DFT results

formula, space group, case, method, remark, result
monoclinic ordered InZr0.5Ti0.5F5, No. 12, -, PBEsol, doubtful, hole effective mass (harmonic mean over directions) 0.966 m_e
trigonal CsGaCdBr6, No. 149, -, r²SCAN, doubtful, hole effective mass (harmonic mean over directions) 2.019 m_e
monoclinic ordered Al0.5Ga0.5Te, No. 8, (001) plane strained biaxially by +3%, LDA, -, hole effective mass (harmonic mean over directions) 0.179 m_e
hexagonal SrNiO3, P63/mmc, +0.8% biaxial strain in the (11-20) plane, r2SCAN+SOC, doubtful, hole effective mass (harmonic mean over directions) 3.776 m_e
tetragonal LiCd2GaS4, No. 121, -, LDA, -, hole effective mass (harmonic mean over directions) 0.434 m_e; G_VRH 19.53 GPa; E_Hill 52.46 GPa; single-crystal elastic constant C11 71.46 GPa; single-crystal elastic constant C12 44.78 GPa
tetragonal MgPb2Zn2Se5, No. 119, -, r²SCAN, doubtful, hole effective mass (harmonic mean over directions) 0.790 m_e
tetragonal Bi2OS2, No. 129, (001) plane strained biaxially by -0.75%, rev-vdW-DF2, -, hole effective mass (harmonic mean over directions) 0.201 m_e; strain energy Es 1.515 meV/atom; ⟨σ∥⟩ (tension positive) -1.357 GPa
C10H10O4Te2, P-1, -, rVV10, -, hole effective mass (harmonic mean over directions) 1.144 m_e; G_VRH 6.52 GPa; E_Hill 17.46 GPa; ν (Hill average) 0.339
tetragonal ordered Cd0.5Zn0.5SiSb2, No. 82, -, HSE06, -, hole effective mass (harmonic mean over directions) 0.138 m_e
hexagonal Cd2SrBr6, No. 189, -, r²SCAN, doubtful, hole effective mass (harmonic mean over directions) 1.552 m_e
rhombohedral Na4CdAs2, No. 166, -, r²SCAN, -, hole effective mass (harmonic mean over directions) 0.704 m_e
LuAlBr4Cl2, C2, -, r2SCAN+D3(BJ)-ATM+SOC, doubtful, hole effective mass (harmonic mean over directions) 1.925 m_e
trigonal BaBeSbH, No. 156, -, r²SCAN, -, hole effective mass (harmonic mean over directions) 0.521 m_e
CsNa2Bi, Fm-3m, on the lattice of CsNa2Sb, r²SCAN, -, hole effective mass (harmonic mean over directions) 0.195 m_e; G_VRH 11.72 GPa; E_Hill 29.69 GPa; single-crystal elastic constant C11 43.67 GPa; single-crystal elastic constant C12 9.89 GPa
In2Ga3BN6, Pmm2, -, PBEsol, -, hole effective mass (harmonic mean over directions) 0.315 m_e
rhombohedral Cs4RbCuSb2, No. 166, -1% axial strain in the [1-100] direction, GLLB-SC, doubtful, hole effective mass (harmonic mean over directions) 1.212 m_e